Computed values

r2SCAN gives CaPt2Be2 in No. 139 an energy of formation of -0.75 eV/atom.

r²SCAN+rVV10 predicts that LuAgTe2 in No. 10 has an energy of formation of -0.96 eV/atom.

r²SCAN+D4 gives P4S3Cl2 in No. 11 an energy of formation of -0.29 eV/atom.

r2SCAN predicts that NiAl2GeO6 in No. 146 has an energy of formation of -2.42 eV/atom.

r2SCAN gives ordered Ba1.5Sr0.5NbMoO6 in No. 122 an energy of formation of -2.92 eV/atom.

r2SCAN predicts that BaZn2S3 in No. 31 has an energy of formation of -1.33 eV/atom.

rev-vdW-DF2 gives BiInS3 in No. 160 an energy of formation of -0.46 eV/atom.

PBE gives HgZn2SSe2 in No. 119 an energy of formation of -0.56 eV/atom.